Simulation summary

Q: What does our DFT code (r2SCAN) give for ⅔ CN + ⅓ Cl on the Si face of 3C-SiC(111)?
A: The ionization potential is 9.85 eV and the electron affinity is 8.14 eV.

Q: What does VASP (HSE06) give for −2%-strained (111)-oriented diamond with a mixed 2:1 hydrogen/bromine termination?
A: The ionization potential is 5.57 eV.